| crystal | space group | theory | remark | result |
|---|---|---|---|---|
| TiTaNbAl9 | Fmm2 | HSE06 | - | unit cell volume 753.5 Å³; number of formula units Z 4; volume per atom 15.70 Å³ |
| YSc2InN4 | Imma | PBEsol | - | unit-cell volume (Z = 4) 394.3 Å³ |
| Ba2AsBr | R-3m | r²SCAN | - | conventional cell volume (hexagonal axes) 467.9 Å³; number of formula units Z 3 |
| La3YSb4 | Cmmm | HSE06 | - | cell volume V (Z = 2) 536.9 Å³ |
| GaAl2P2Sb | Imm2 | r²SCAN | - | volume of the conventional unit cell (12 atoms) 276.9 Å³ |
| delafossite CuInO2 | - | optB88-vdW | - | cell volume V (hexagonal axes, Z = 3) 168.7 Å³; volume per atom 14.06 Å³ |
| FePt5 | P4/mmm | BEEF-vdW | - | cell volume (Z = 1) 92.32 Å³ |
| C15 NdIr2 | - | PBEsol | - | unit-cell volume (24 atoms) 427.0 Å³ |
| CsK2TiF6 | P21/c | r2SCAN+U | - | cell volume V 375.2 Å³; number of atoms in the cell 20 |
| KLaTa2O6 | P4/mmm | SevenNet-l3i5 (machine-learned potential) | - | cell volume V (Z = 1) 134.1 Å³ |
| rhombohedral SmOF | - | r²SCAN | - | cell volume V (hexagonal axes, 18 atoms) 255.4 Å³ |
| SrRhGeSi2 | I4mm | AM05 | - | unit cell volume 184.5 Å³; number of atoms in the cell 10 |
| Co3(HPO4)(PO4)(OH)2 | P1 | r2SCAN+U | - | volume of the conventional unit cell 177.5 Å³; number of atoms in the cell 18 |
| Cu2MgMn3O8 | R-3m | PBE | - | volume of the conventional unit cell (hexagonal axes) 433.8 Å³; number of formula units Z 3 |
| Cu16Cd8Si7CSe24S8 | Cm | r2SCANh | - | volume of the conventional unit cell (128 atoms) 2711 Å³ |
| ZnCrN2 | P63mc | SOGGA | - | volume of the unit cell 71.98 Å³; number of formula units Z 2; volume per atom 8.997 Å³ |
| PbHg2MgTe2S2 | C2 | PBEsol | - | cell volume 486.9 Å³; number of formula units Z 2; volume per atom 30.43 Å³ |
| Zr6C4As | Cmcm | r²SCAN | - | cell volume 666.2 Å³; number of atoms in the cell 44; volume per atom 15.14 Å³ |
| K2MnFeF7 | Imma | PBE+U | - | volume of the conventional unit cell (Z = 4) 693.9 Å³ |
| Cu3SbS4 | P-43m | optB88-vdW | - | volume of the unit cell 164.1 Å³; number of formula units Z 1 |
| PbGe3 | I-42d | r²SCAN | - | volume of the conventional unit cell (16 atoms) 431.5 Å³; volume per atom 26.97 Å³ |
| SrSi2 | P4_132 | PBE | - | cell volume (12 atoms) 280.6 Å³ |
| CuAgIn2Sb2S8 | Imm2 | r²SCAN | - | cell volume V 623.1 Å³; number of atoms in the cell 28 |
| CoNi4Cu2 | C2/m | HSE12s | doubtful | unit cell volume 173.9 Å³; number of formula units Z 2 |
| GaMo3O6 | R-3 | r²SCAN | - | unit-cell volume (hexagonal axes) 739.8 Å³; number of atoms in the cell 60 |
| Ti3Pt4 | I4/mmm | HISS | - | unit-cell volume 219.7 Å³; number of formula units Z 2; volume per atom 15.69 Å³ |
| TaNiCo4 | F-43m | EAM (force field) | - | volume of the unit cell 293.4 Å³; number of formula units Z 4 |
| NaAlTe2 | I4/mcm | r2SCAN+rVV10 | - | conventional cell volume 458.7 Å³; number of atoms in the cell 16 |
| W5NiIr6 | Immm | r²SCAN | - | volume of the unit cell (24 atoms) 348.7 Å³; volume per atom 14.53 Å³ |
| Zr2Se2S | Fddd | r²SCAN | - | unit cell volume (Z = 16) 1779 Å³; volume per atom 22.24 Å³ |
| BaSrTiVO6 | Pmmm | WC | - | volume of the conventional unit cell 119.3 Å³; number of atoms in the cell 10 |
| CsGaI4 | I-4 | PBEsol | - | volume of the conventional unit cell 522.4 Å³; number of atoms in the cell 12; volume per atom 43.53 Å³ |